MgZnIn4Ge2N8 (space group Pm, No. 6) by r2SCANh => unit cell volume (16 atoms) 213.8 Å³
CdFeInTiO6 (space group Pmn21, No. 31) by r2SCAN+U => unit cell volume (Z = 2) 242.6 Å³
Ta3WC4 (space group R-3m) by PET-MAD-S 1.6 (machine-learned potential) => conventional cell volume (hexagonal axes) 261.5 Å³, number of formula units Z 3
InSnSb (space group Pnma, No. 62) by r2SCAN+rVV10 => conventional cell volume (12 atoms) 330.7 Å³
BaSnHf2O6 (space group P4/mmm, No. 123) by SevenNet-0 (machine-learned potential) => cell volume 145.4 Å³, number of atoms in the cell 10, volume per atom 14.54 Å³
Pt2NiCuAl6 (space group P3m1, No. 156) by SevenNet-0 (machine-learned potential) => unit cell volume (Z = 1) 154.1 Å³
Sc5Al3N8 (space group P4mm, No. 99) by PET-MAD-S 1.6 (machine-learned potential) => unit cell volume 164.3 Å³, number of formula units Z 1
Sr2MnScO6 (space group Fm-3m, No. 225) by r2SCAN+U => unit cell volume (Z = 4) 489.2 Å³
YSc2Ga3N6 (space group P-3m1) by rMS-RPBEl => cell volume 133.9 Å³, number of atoms in the cell 12
LaBiO3 (space group C2/c, No. 15) by r2SCAN => cell volume V 770.0 Å³, number of formula units Z 8
Sr2Cr2O7 (space group P-1, No. 2) by r2SCAN+U => cell volume V (Z = 4) 631.4 Å³
Ba2MnAl2O6 (space group R-3m) by PBEsol => unit cell volume (hexagonal axes) 487.5 Å³, number of formula units Z 3
CuAu-I-type Ga2SbAs by WC => cell volume 102.9 Å³, number of formula units Z 1
Sc2RuCo (space group P4/mmm, No. 123) by BEEF-vdW => cell volume 63.89 Å³, number of atoms in the cell 4
Pb2STe (space group Cmmm) by PBEsol (remark: doubtful: it relaxed to a cell whose proportions differ from the given one's by over 8%) => unit cell volume 941.5 Å³, number of atoms in the cell 32
Mn2TaAl (space group Fm-3m) by r2SCAN => unit cell volume 232.0 Å³, number of atoms in the cell 16, volume per atom 14.50 Å³
SrSiBi2O8 (space group P-3, No. 147) by PBEsol => volume of the unit cell (Z = 1) 164.6 Å³
V3Co (space group P63/mmc, No. 194) by PBEsol => unit-cell volume (8 atoms) 99.26 Å³
BaAg2PbSi (space group I4mm, No. 107) by LDA => unit cell volume 234.4 Å³, number of atoms in the cell 10, volume per atom 23.44 Å³
Ti2CoAl3 (space group Pmm2) by EAM (force field) => cell volume 191.9 Å³, number of atoms in the cell 12
TiMn (space group Pm-3m, No. 221) by revTPSS => unit-cell volume 26.04 Å³, number of atoms in the cell 2, volume per atom 13.02 Å³
Y6IrTeSe (space group P-62c, No. 190) by r2SCAN => conventional cell volume 468.6 Å³, number of formula units Z 2, volume per atom 26.03 Å³
RbAu3Se2 (space group P-3m1, No. 164) by r2SCAN => unit cell volume 178.8 Å³, number of atoms in the cell 6
CdZn3S2Te2 (space group Cmm2, No. 35) by PET-OMAD-S (machine-learned potential) => unit-cell volume 396.0 Å³, number of formula units Z 2